LaRu2Al2B (#123) | BEEF-vdW | unit-cell volume: 101.9 Å³ | number of formula units Z: 1
Rb3Na4Au4 (Immm) | r²SCAN | conventional cell volume (Z = 2): 690.4 Å³